Within DFT (r2SCAN), CaYAg10 in Pmmm is found to have an absorptive part of the interband relative permittivity at 0.5 eV of 67, an absorptive part of the interband relative permittivity at 0.75 eV of 41, an absorptive part of the interband relative permittivity at 1 eV of 27, an absorptive part of the interband relative permittivity at 1.25 eV of 19, an absorptive part of the interband relative permittivity at 1.5 eV of 13 and an absorptive part of the interband relative permittivity at 2 eV of 6.1.

Electrons in Sb2SeS2 in R-3m was studied in r2SCAN + spin-orbit coupling (remark: The undoped crystal's own electrons and holes change the coefficient by 10 μV/K or more up to 10¹⁸ per cm³ at 600 K and up to 10¹⁹ at 900 K, and the second set's often at heavier doping and lower temperature too. Those values hang on the gap, and on giving electrons and holes the same relaxation time. r2SCAN usually makes a gap too narrow. HSE06 gives these bands a gap of 0.76 eV), where its (PF/τ)_max (300 K, abs(S) ≥ 100 μV/K) equals 4.4 ×10¹⁰ W/(m K² s) and its (PF/τ)_max (600 K, abs(S) ≥ 100 μV/K) equals 9.5 ×10¹⁰ W/(m K² s).

Ag vacancy in Ag3HfF7 in Cm (site 4b at 0.01 0.21 0.6) was studied in r2SCAN with HSE06 band edges (remark: further charges may be stable), where its zero-phonon line for electron capture in charge state 0 equals 1.53 eV, its reorganisation energy λ for electron capture by a centre of charge 0 equals 1.46 eV, its mean phonon energy Eph for capture of an electron by the 0 charge state equals 44 meV and its classical barrier height Eb for radiationless electron capture at defect charge 0 equals 0.00 eV.

Within AM05, ZrMnGaC in P-6m2 is found to have a near-Fermi-level density of states (DOS, window half-width ≈ 0.4 eV) of 0.631 states/eV per atom, a spin polarization near the Fermi level of -22.13 % and a maximum site-projected spin moment of 1.220 μB.

Within r2SCAN+U shifted to the HSE06 gap, Rb2NaMoOF5 in Fmm2 is found to have a static index of refraction (electronic only) of 1.58, an ion-clamped dielectric constant of 2.51, a real refractive index (589 nm) of 1.60, a Δn (long-wavelength limit) of 0.148, a birefringence at 589 nm of 0.167 and a direct optical absorption onset E_onset at 1 μm⁻¹ of 4.20 eV.

Within r2SCAN+rVV10, C16H12FeN6S4 in P2_1/c is found to have a d ln μ/d ln V of the magnetic moment μ of 0.37 and a bulk modulus (K) of 13.1 GPa.

Within r2SCAN + spin-orbit coupling, hole-type charge carriers in Ba2ScO3F in I4mm is found to have a Seebeck coefficient at 300 K and a carrier concentration of 1e+18 cm⁻³ of 646 μV K⁻¹, a Seebeck coefficient at 300 K and a carrier concentration of 1e+19 cm⁻³ of 448 μV K⁻¹, a Seebeck coefficient at 300 K and a carrier concentration of 1e+20 cm⁻³ of 251 μV K⁻¹ and a Seebeck coefficient at 300 K and a carrier concentration of 1e+21 cm⁻³ of 81 μV K⁻¹.

Th3SnC in Cmcm was studied in DFT (r2SCAN), where its total DOS at the Fermi energy calculated with SOC equals 0.74 per eV per atom.

Within r2SCAN+U, CrGeMoO6 in P42nm is found to have a conduction-band effective mass of 2.70 m0.

Within r2SCAN+rVV10, the (10-10) surface of 2H-SiC in P6_3mc is found to have a surface χ (semilocal DFT) of 3.25 eV and a surface ionization potential (semilocal DFT) of 5.85 eV. Measurements on SiC (4H, P63mc) find a surface electron affinity of 3.2 eV. Measurements on SiC (phase not stated) find a surface ionisation energy of 6.5 eV (approximate value).

Within DFT (r2SCAN), the (310) surface of Hf3Zn5 in Cmcm is found to have a work function φ of 4.32 eV.

Within r2SCAN+U+rVV10, MnO2 in R-3m is found to have a ΔE_hull of 71 meV per atom and a D_calc of 4.60 g/cm³. When MnO2 (rutile, P42/mnm) is measured, the density is 5.026 g/cm³.

Within DFT (r2SCAN), famatinite Cu3SbS4 in I-42m (-1% uniaxial strain along [100]) is found to have a wavenumber of the lowest-lying optical phonon at the Brillouin zone centre (negative if imaginary) of 72.84 1/cm.

Na2CrOCl5 in Cm was studied in PBEsol+DMFT, where its max. long-lived d moment (PM state) equals 1.125 μB and its largest instantaneous d-shell moment m_inst equals 1.913 μB.

YNi4Al8 in I4/mmm was studied in DFT (r2SCAN), where its g(EF) equals 0.33 per eV per atom.

SrMg3Rh2 in P6/mmm (elements: metals) was studied in DFT (r2SCAN), where its lowest antisite pair formation energy equals 0.44 eV.